N [C222₁]
functional: DFT (LDA)
remark: doubtful: the cell isn't fully relaxed
volume of the unit cell: 119.8 Å³
number of atoms in the cell: 8

Ca₃BN₃ [P4/mmm]
functional: DFT (PBE)
volume of the unit cell: 103.8 Å³
number of formula units Z: 1
volume per atom: 14.83 Å³

Ag₄CoY₅ [P4/mmm]
functional: DFT (r2SCAN)
volume of the unit cell: 229.9 Å³
number of formula units Z: 1

Al₂AgCuBr₈ [C2]
functional: DFT (PBEsol)
remark: doubtful: it relaxed to a cell whose proportions differ from the given one's by over 8%
volume of the unit cell: 732.6 Å³
number of atoms in the cell: 24